DFT results

## Ag2AsSe2S (space group Cmc2_1)
r²SCAN+rVV10 results
main component V_zz of the EFG tensor at Ag: -5.94 ×10²¹ V/m²
Ag-site field-gradient asymmetry parameter: 0.63
main component V_zz of the EFG tensor at As: -5.13 ×10²¹ V/m²
As-site field-gradient asymmetry parameter: 0.25
As quadrupolar coupling constant C_Q (absolute value): 38.6 MHz
highest ν_NQR(As): 19.5 MHz

## AgInF5 (space group Immm)
DFT (r2SCAN) results
main component V_zz of the EFG tensor at Ag: 16.4 ×10²¹ V/m²
Ag-site field-gradient asymmetry parameter: 0.38
main component V_zz of the EFG tensor at In: -5.27 ×10²¹ V/m²
In-site field-gradient asymmetry parameter: 0.87
In quadrupolar coupling constant C_Q (absolute value): 98.4 MHz
highest ν_NQR(In): 15.4 MHz

## MgTiV(PO4)3 (space group Cc)
r²SCAN+U results
main component V_zz of the EFG tensor at Mg: -1.00 ×10²¹ V/m²
Mg-site field-gradient asymmetry parameter: 0.20
Mg quadrupolar coupling constant C_Q (absolute value): 4.79 MHz
highest ν_NQR(Mg): 1.43 MHz
main component V_zz of the EFG tensor at Ti: -0.45 ×10²¹ V/m²
Ti-site field-gradient asymmetry parameter: 0.60

## KCuHfTeSe2 (space group P21/m)
r²SCAN+rVV10 results
main component V_zz of the EFG tensor at Te: 14.6 ×10²¹ V/m²
Te-site field-gradient asymmetry parameter: 0.85

## CrMnPd14 (space group P4/mmm)
DFT (r2SCAN) results
main component V_zz of the EFG tensor at Cr: 0.70 ×10²¹ V/m²
Cr-site field-gradient asymmetry parameter: 0.00
Cr quadrupolar coupling constant C_Q (absolute value): 2.53 MHz
highest ν_NQR(Cr): 1.26 MHz
main component V_zz of the EFG tensor at Mn: -0.27 ×10²¹ V/m²
Mn-site field-gradient asymmetry parameter: 0.00

## CsCdP3O9 (space group Pnma)
DFT (r2SCAN) results
main component V_zz of the EFG tensor at Cs: -6.91 ×10²¹ V/m²
Cs-site field-gradient asymmetry parameter: 0.97
Cs quadrupolar coupling constant C_Q (absolute value): 0.573 MHz
highest ν_NQR(Cs): 0.110 MHz
main component V_zz of the EFG tensor at Cd: 1.14 ×10²¹ V/m²
Cd-site field-gradient asymmetry parameter: 0.12

## LaMgRu2Ge2 (space group P4mm)
DFT (r2SCAN) results
main component V_zz of the EFG tensor at La: -7.65 ×10²¹ V/m²
La-site field-gradient asymmetry parameter: 0.00
La quadrupolar coupling constant C_Q (absolute value): 38.1 MHz
highest ν_NQR(La): 8.17 MHz
main component V_zz of the EFG tensor at Mg: -0.31 ×10²¹ V/m²
Mg-site field-gradient asymmetry parameter: 0.00

## Mg2Pt4In3 (space group Cmce)
DFT (r2SCAN) results
main component V_zz of the EFG tensor at Mg: -2.24 ×10²¹ V/m²
Mg-site field-gradient asymmetry parameter: 0.98
Mg quadrupolar coupling constant C_Q (absolute value): 10.8 MHz
highest ν_NQR(Mg): 2.86 MHz

## K3NaRe2O9 (space group P63/mmc)
DFT (r2SCAN) results
main component V_zz of the EFG tensor at Na: -0.052 ×10²¹ V/m²
Na-site field-gradient asymmetry parameter: 0.00
Na quadrupolar coupling constant C_Q (absolute value): 0.130 MHz
highest ν_NQR(Na): 0.065 MHz
main component V_zz of the EFG tensor at Re: 14.8 ×10²¹ V/m²
Re-site field-gradient asymmetry parameter: 0.00

## YRh6Ge4 (space group P-6m2)
DFT (r2SCAN) results
main component V_zz of the EFG tensor at Y: -4.14 ×10²¹ V/m²
Y-site field-gradient asymmetry parameter: 0.00

## Sr2ZnSbO6 (space group I4/m)
DFT (r2SCAN) results
main component V_zz of the EFG tensor at Sr: -3.38 ×10²¹ V/m²
Sr-site field-gradient asymmetry parameter: 0.00
Sr quadrupolar coupling constant C_Q (absolute value): 24.9 MHz
highest ν_NQR(Sr): 4.15 MHz
main component V_zz of the EFG tensor at Zn: 0.31 ×10²¹ V/m²
Zn-site field-gradient asymmetry parameter: 0.00

## chromium oxide hydroxide (space group R3m)
r²SCAN+U+rVV10 results
main component V_zz of the EFG tensor at Cr: 1.32 ×10²¹ V/m²
Cr-site field-gradient asymmetry parameter: 0.35
Cr quadrupolar coupling constant C_Q (absolute value): 4.80 MHz
highest ν_NQR(Cr): 2.45 MHz
main component V_zz of the EFG tensor at H: 1.46 ×10²¹ V/m²
H-site field-gradient asymmetry parameter: 0.00

## Sr2RhPd3As4 (space group P-4m2)
DFT (r2SCAN) results
main component V_zz of the EFG tensor at Sr: 0.32 ×10²¹ V/m²
Sr-site field-gradient asymmetry parameter: 0.82
Sr quadrupolar coupling constant C_Q (absolute value): 2.37 MHz
highest ν_NQR(Sr): 0.373 MHz
main component V_zz of the EFG tensor at Rh: 0.14 ×10²¹ V/m²
Rh-site field-gradient asymmetry parameter: 0.00

## ordered TiTa2.5Nb0.5 (space group I4/mmm)
DFT (r2SCAN) results
main component V_zz of the EFG tensor at Ti: 0.66 ×10²¹ V/m²
Ti-site field-gradient asymmetry parameter: 0.18
Ti quadrupolar coupling constant C_Q (absolute value): 3.94 MHz
highest ν_NQR(Ti): 0.841 MHz
main component V_zz of the EFG tensor at Nb: -1.83 ×10²¹ V/m²
Nb-site field-gradient asymmetry parameter: 0.00

## SrPbHg2F8 (space group I-4m2)
DFT (r2SCAN) results
main component V_zz of the EFG tensor at Sr: 1.05 ×10²¹ V/m²
Sr-site field-gradient asymmetry parameter: 0.00
Sr quadrupolar coupling constant C_Q (absolute value): 7.73 MHz
highest ν_NQR(Sr): 1.29 MHz
Pb-site field-gradient asymmetry parameter: 0.00

## KTlSeO4 (space group Cmcm)
DFT (r2SCAN) results
main component V_zz of the EFG tensor at K: 0.46 ×10²¹ V/m²
K-site field-gradient asymmetry parameter: 0.23
K quadrupolar coupling constant C_Q (absolute value): 0.668 MHz
highest ν_NQR(K): 0.337 MHz
main component V_zz of the EFG tensor at Tl: 7.42 ×10²¹ V/m²
Tl-site field-gradient asymmetry parameter: 0.13